Computed values

Compound	Symmetry	Functional	Energy above hull (E_hull) [meV atom⁻¹]	Cohesive energy [eV/atom]	N(EF) [per eV per atom]	Band-structure Sommerfeld coefficient γ_band [mJ/(mol K²)]	Volumetric mass density [g/cm³]
CaAg10Zn2	#69	r2SCAN	15	2.69	0.29	8.8	8.76